With MVS, we obtain for CClF3 (Cmc21, no. 36) (pressure: 4 GPa) a computed minimum direct energy gap of 7.892 eV.

Calculations on AlGa2B2N5 (R3m, no. 160) with sX-LDA yield a computed minimum direct energy gap of 4.214 eV.

With HSE03, we obtain for GaNbF6 (P312, no. 149) ((0001) in-plane biaxial strain of -0.8%) a computed minimum direct energy gap of 3.947 eV.

Calculations on YScF6 (Fm-3m) with RS-DDH yield a computed minimum direct energy gap of 12.39 eV.

Calculations on Al2MgSe4 (Fd-3m, no. 227) with r2SCAN0 yield a computed minimum direct energy gap of 3.626 eV.

With HSE06, we obtain for Ca2Si (Fm-3m, no. 225) (+4.5% [001] uniaxial strain, lateral dimensions fixed) a computed minimum direct energy gap of 0.976 eV. In experiments on unstrained Ca2Si (Pnma), the band gap is 0.9 eV (298 K, from conductivity slope or optical absorption edge, not stated which).

With r2SCAN, we obtain for KTlHfF6 (P312) a computed minimum direct energy gap of 5.450 eV.

With B1WC, we obtain for YBO2Se (Cmc21) (+2.4% uniaxial strain along [010]) a computed minimum direct energy gap of 3.871 eV.